Simulation summary

- NbMoWPt2Si6 (Cm): hybrid DFT (HSE06) cell volume (Z = 2) 315.8 Å³
- WNb2VC4 (Pmm2): DFT (r2SCAN) cell volume 85.85 Å³, number of atoms in the cell 8
- CsTl2NbTe2Se2 (Fmm2): PET-OMat-S (machine-learned potential) cell volume (32 atoms) 1234 Å³, volume per atom 38.56 Å³
- Zr2Co intermetallic (I4/mcm): EAM (force field) (remark: doubtful: it relaxed to a cell whose proportions differ from the given one's by over 8%) cell volume 217.8 Å³, number of atoms in the cell 12, volume per atom 18.15 Å³
- ordered In0.2Ga0.6Al0.2P (Imm2): DFT (PBEsol) cell volume (20 atoms) 423.5 Å³, volume per atom 21.18 Å³
- Ti3In intermetallic (P2_1/m): DFT (r2SCAN) cell volume (Z = 2) 146.7 Å³
- L10 MnGa: DFT (PBEsol) cell volume (2 atoms) 25.84 Å³, volume per atom 12.92 Å³
- CuAlSn2O6 (copper aluminum tin oxide) (R3): MACE-MPA-0 (machine-learned potential) cell volume (hexagonal axes) 339.3 Å³, number of atoms in the cell 30
- LaMnSi2 (lanthanum manganese silicide) (Cmcm): DFT (PBEsol) cell volume 287.2 Å³, number of atoms in the cell 16
- wurtzite beryllium telluride: RPBE cell volume (4 atoms) 93.31 Å³
- ordered Hf0.5Zr0.5N (P-6m2): DFT-LDA cell volume 45.41 Å³, number of atoms in the cell 4
- Nb3In (Pm-3n): DFT (PBEsol) cell volume (8 atoms) 145.3 Å³
- AgCu2Al (Imm2): DFT (PBEsol) cell volume (24 atoms) 322.2 Å³
- HfZr2GeO8 (Cmm2): MACE-MPA-0 (machine-learned potential) cell volume (24 atoms) 294.0 Å³
- Cd2Be3S3Se2 (Imm2): r2SCAN+rVV10 cell volume 384.8 Å³, number of formula units Z 2
- TiNi2Zn3 intermetallic (P4/mmm): r2SCAN+rVV10 cell volume (Z = 1) 75.71 Å³, volume per atom 12.62 Å³
- Mg7Zr intermetallic (Fm-3m): MACE-MPA-0 (machine-learned potential) cell volume (Z = 4) 730.9 Å³
- akimotoite (magnesium metasilicate) (R-3): PET-OMat-S (machine-learned potential) cell volume (hexagonal axes, 30 atoms) 272.1 Å³
- W3Nb2MoRu3Ni3 (P-1): DFT (r2SCAN) cell volume 169.9 Å³, number of formula units Z 1, volume per atom 14.16 Å³
- Ru3Ga2Ge (ruthenium gallium germanide) (Cmmm): DFT (r2SCAN) cell volume (12 atoms) 162.0 Å³
- Sr4SnS5 (I4/mmm): DFT (PBEsol) cell volume 522.0 Å³, number of formula units Z 2
- Ir3As2P4 (P2_1/c): DFT (r2SCAN) cell volume 578.2 Å³, number of atoms in the cell 36
- C7H5IO2 (P2_1): r2SCAN+D3(BJ) cell volume 351.5 Å³, number of formula units Z 2
- SiGeN2O (Cc): MACE-MPA-0+D3(BJ) (machine-learned potential) cell volume 259.1 Å³, number of atoms in the cell 20
- Na2HOCl (P21/m): DFT (PBEsol) cell volume 150.4 Å³, number of atoms in the cell 10, volume per atom 15.04 Å³
- Sc2TiRe3 intermetallic (R-3m): DFT (r2SCAN) cell volume (hexagonal axes, Z = 3) 313.9 Å³
- Ta2Au2C (tantalum gold carbide) (R-3m): SevenNet-l3i5 (machine-learned potential) cell volume (hexagonal axes, 15 atoms) 236.9 Å³
- wurtzite LiF (P63mc): PBE+D3 cell volume (4 atoms) 40.08 Å³
- KNa4CuO2Se (P4/mmm): DFT (r2SCAN) cell volume (9 atoms) 186.2 Å³
- Sr3MnS5 (strontium manganese sulfide) (P6_3/m): DFT (r2SCAN) cell volume (Z = 2) 410.0 Å³
- Pt2SnSi2 (platinum tin silicide) (P6_3/mmc): HSE03+SOC cell volume 174.9 Å³, number of atoms in the cell 10
- GdPtBi (F-43m): DFT (PBEsol) cell volume (12 atoms) 298.8 Å³, volume per atom 24.90 Å³